{"compound": "NaCuNiF6", "space_group": "P21, monoclinic", "method": "r²SCAN+U", "ρ_calc [g/cm3]": 4.06, "E_hull (compound itself excluded from the hull) [meV atom⁻¹]": 16}